CdBe2Se3 (space group Fdd2), face: (1 0 0), atoms: as cut
functional: a search for surface states (r2SCAN)
calculated surface band gap: 2.21 eV